DFT results

At the r2SCAN+rVV10 level, HfSe5 [Cmcm] shows a reflectance (450 nm) of 41 %, a reflectance (550 nm) of 46 %, a reflectance (633 nm) of 47 % and a reflectance (650 nm) of 45 %. According to r2SCAN with spin–orbit coupling, hole carriers in FeSi-type RhGe (remark: The undoped crystal's own electrons and holes change the coefficient by 10 μV/K or more up to 10²¹ per cm³ at 300 K, up to 10²¹ at 600 K and up to 10²¹ at 900 K, and the second set's often at heavier doping and lower temperature too. Those values hang on the overlap, and on giving electrons and holes the same relaxation time. HSE06 gives these bands no gap) has a highest power factor over relaxation time (300 K) of 11 ×10¹⁰ W/(m K² s), a highest power factor over relaxation time (600 K) of 20 ×10¹⁰ W/(m K² s) and a highest power factor over relaxation time (900 K) of 16 ×10¹⁰ W/(m K² s). At the r2SCAN level, Ba2AuGa4Ge3 [P-4m2] shows a wavelength (dip in reflectance) of 530 nm and a reflectance (dip in reflectance) of 54 %. According to HSE06, hafnium on the magnesium site in MgHf2O5 [Cmcm] (remark: further charges may be stable) has a transition level above valence band (-2/-4) of 6.42 eV and a transition level below conduction band (-2/-4) of 0.03 eV. At the r2SCAN level, La2Ni4GaSb3 [P-4m2] shows an interband ε2 (0.5 eV) of 45, an interband ε2 (0.75 eV) of 30, an interband ε2 (1 eV) of 19, an interband ε2 (1.25 eV) of 17, an interband ε2 (1.5 eV) of 15 and an interband ε2 (2 eV) of 15. According to r2SCAN, PdZn4 [Cmmm] has a formation energy of -0.2 eV/atom. According to PBEsol+D3(BJ), chalcopyrite ZnGeAs2 [I-42d] has a formation energy of 0.0 eV/atom. As measured, it has a formation enthalpy of -73.2 kJ/mol. At the HSE06 level, K5Sr4Ta5Tc4O27 [P4/mmm] shows a calculated least direct gap of 1.40 eV.